Calculated properties

We ran r2SCAN on ScMoB4 (space group P6/mmm) and found that its unit cell volume is 55.20 Å³, its number of formula units Z is 1 and its volume per atom is 9.200 Å³.

We ran HSE06 on Li2SrSn (space group P63mc) and found that its cell volume V (8 atoms) is 219.3 Å³ and its volume per atom is 27.41 Å³.

We ran r2SCAN on Ti4C3Bi2 (space group P-3m1) and found that its volume of the unit cell (Z = 1) is 141.4 Å³ and its volume per atom is 15.71 Å³.

When C2H7N3O2 (space group P-1) is calculated with MACE-MPA-0+D3(BJ) (machine-learned potential), the unit cell volume (28 atoms) is 242.6 Å³.

We ran r²SCAN+rVV10 on CeYGeCl2 (space group P3m1) and found that its cell volume V is 138.2 Å³, its number of formula units Z is 1 and its volume per atom is 27.65 Å³.

When GaB3As2PSb (space group Cm) is calculated with HSE12s, the volume of the unit cell is 258.4 Å³ and the number of formula units Z is 2.

When SiGe5N8 (space group Pm) is calculated with PET-MAD-S 1.6 (machine-learned potential), the cell volume is 167.5 Å³ and the number of atoms in the cell is 14.

When TiNiAl2 (space group Fm-3m) is calculated with PBE, the volume of the conventional unit cell (Z = 4) is 227.0 Å³ and the volume per atom is 14.19 Å³.